Simulation summary

formula; symmetry; system; method; result
Ba3 Fe2 O9 Ti1; #186; -; r2SCAN+U and HSE06; "ν of the strongest IR band 209 cm-1; infrared intensity IIR of the strongest IR-active phonon 4459 km/mol; infrared intensity sum 18607 km/mol; frequency of the highest polar LO mode 775 cm-1"
LiNi2Sb; Fm-3m; -; HSE06; "mean density of states in a window of roughly ±0.2 eV centred on EF 0.372 states/eV per atom; mean Fermi speed 8.379 10⁵ m/s"
B1 Mo3; #63; -; r2SCAN; "CIELAB lightness L* 81; a* coordinate in CIELAB color space 1; CIE b* 2; chroma (C*ab) 2"
zinc silicate; #122; point defect Cl_{O}, in the growth regime where the defect forms most readily; r2SCAN with HSE06 band edges; "defect formation energy ΔHD,q (q = +1, EF = EV) -1.24 eV; defect formation energy ΔHD,q (q = 0, EF = EV) 3.44 eV"
H6 Ir1 Li1 Mg1; #215; -; r2SCAN; "energy above the convex hull 0.0 meV per atom; cohesive energy per atom 3.20 eV atom⁻¹; density 5.20 g/cc; formation enthalpy with spin-orbit coupling -0.480 eV atom⁻¹"
Co1 Ga1 Ni2; #216; -; PBEsol; "mean density of states in a window of roughly ±0.2 eV centred on EF 1.455 states/eV per atom; mean Fermi speed 1.708 10⁵ m/s; spin polarization P close to the Fermi level -64.37 %; highest spin magnetic moment among all atomic sites 1.153 μ_B"
Hf3Zr3PtBi2; P-62m; -; r2SCAN; "elastic stiffness C11 205 GPa; elastic stiffness C12 92.2 GPa; elastic stiffness C13 83.0 GPa; elastic stiffness C33 175 GPa; elastic stiffness C44 78.8 GPa"
Ga2 Ge1 La1 Pt1; #107; -; r2SCAN; "Ga 4s PDOS per atom integrated over occupied states 1.1; centroid of the occupied Ga 4s PDOS (EF = 0) -6.53 eV; Ga 4p PDOS per atom integrated over occupied states 2.0; centroid of the occupied Ga 4p PDOS (EF = 0) -3.59 eV; Ge 4s PDOS per atom integrated over occupied states 1.3; centroid of the occupied Ge 4s PDOS (EF = 0) -8.69 eV"
Se4 Sn1 Sr3; #123; -; HSE06 + spin-orbit coupling; "undoped Seebeck coefficient at 600 K in the density-of-states scattering model 42 μV K⁻¹; undoped Seebeck coefficient at 900 K in the density-of-states scattering model 29 μV K⁻¹"
Al4Sb3As; P-43m; -; r2SCAN+rVV10; formation enthalpy -0.3 eV atom⁻¹
Bi1 O3 Zn1; #146; -; r2SCAN; "powder d_eff 28.4 pm/V; maximum SHG coefficient d for parallel pump and harmonic polarizations 40.9 pm/V; Miller's ratio 0.174 pm/V"
Hf1 Ir1 Pd1 Ti1; #216; -; r2SCAN; "Pd 4d PDOS per atom integrated over occupied states 9.2; centroid of the occupied Pd 4d PDOS (EF = 0) -4.09 eV"
C3H5N9; #2; -; LDA; direction-averaged hole mass mh (harmonic mean) 5.491 m₀
BaIn2O4; P21/m; -; rSCAN; formation enthalpy -2.2 eV atom⁻¹
Ge4 Ni3 Y2 Zn1; #115; -; r2SCAN; "shear modulus of elasticity 56.0 GPa; modulus of elasticity in tension 146 GPa; Poisson ratio 0.30; density 7.27 g/cc; bulk modulus (K) 122 GPa; universal anisotropy index A^U 0.30"
Mg2 Mn3 O8; #12; -; r2SCAN+U; magnetic moment per atom 0.0 Bohr magnetons per atom